Simulation summary

1. SrRh4Si3 (space group P4/mmm): r²SCAN unit cell volume (Z = 1) 133.3 Å³
2. S₅V₂ (space group P2₁/m): rVV10 unit cell volume (14 atoms) 292.5 Å³
3. Sn2GeC (space group P3m1): PBE unit cell volume (Z = 1) 90.77 Å³
4. C₅Nb₂Ta₃ (space group C2/m): PBEsol unit cell volume 219.4 Å³, number of formula units Z 2